Calculated properties

Formula  Space group  Functional  Result
MnPt<sub>3</sub>  No. 194  DFT (PBEsol)  unit cell volume (Z = 2) 116.7 Å³
GaAlPBi  No. 6  DFT (PBE)  unit cell volume (Z = 2) 213.1 Å³; volume per atom 26.64 Å³
CuScO<sub>3</sub>  No. 194  r2SCAN meta-GGA  unit cell volume (10 atoms) 107.1 Å³
In<sub>3</sub>P<sub>2</sub>Sb  No. 139  r2SCAN meta-GGA  unit cell volume 280.8 Å³; number of atoms in the cell 12; volume per atom 23.40 Å³